Simulation summary

| Compound | Symmetry | Method | Remark | Result |
|---|---|---|---|---|
| rhombohedral Sb2Te2Se | R3m | r²SCAN with spin–orbit coupling | The undoped crystal's own electrons and holes change the coefficient by 10 μV/K or more up to 10¹⁸ per cm³ at 300 K, up to 10¹⁹ at 600 K and up to 10²⁰ at 900 K, and the second set's often at heavier doping and lower temperature too. Those values hang on the gap, and on giving electrons and holes the same relaxation time. r2SCAN usually makes a gap too narrow. HSE06 gives these bands a gap of 0.28 eV | undoped Seebeck coefficient α at 300 K (scattering rate ∝ DOS) -43 uV/K; undoped Seebeck coefficient α at 600 K (scattering rate ∝ DOS) -74 uV/K; undoped Seebeck coefficient α at 900 K (scattering rate ∝ DOS) -58 uV/K |
| monoclinic SnP4 | P2_1/c | r²SCAN with spin–orbit coupling | The undoped crystal's own electrons and holes change the coefficient by 10 μV/K or more up to 10²⁰ per cm³ at 300 K, up to 10²⁰ at 600 K and up to 10²¹ at 900 K, and the second set's often at heavier doping and lower temperature too. Those values, of which some even have their sign reversed, hang on the overlap, and on giving electrons and holes the same relaxation time. r2SCAN can close a real gap. HSE06 gives these bands no gap | undoped Seebeck coefficient α at 300 K (scattering rate ∝ DOS) 68 uV/K; undoped Seebeck coefficient α at 600 K (scattering rate ∝ DOS) 74 uV/K; undoped Seebeck coefficient α at 900 K (scattering rate ∝ DOS) 70 uV/K |
| AgInP2Se6 | P-31c | HSE06 with spin–orbit coupling | - | undoped Seebeck coefficient α at 900 K (scattering rate ∝ DOS) -758 uV/K |
| wurtzite CdSe | P63mc | r²SCAN with spin–orbit coupling | The undoped crystal's own electrons and holes change the coefficient by 10 μV/K or more up to 10¹⁸ per cm³ at 900 K, and the second set's often at heavier doping and lower temperature too. Those values hang on the gap, and on giving electrons and holes the same relaxation time. r2SCAN usually makes a gap too narrow. HSE06 gives these bands a gap of 1.45 eV | undoped Seebeck coefficient α at 600 K (scattering rate ∝ DOS) -852 uV/K; undoped Seebeck coefficient α at 900 K (scattering rate ∝ DOS) -562 uV/K |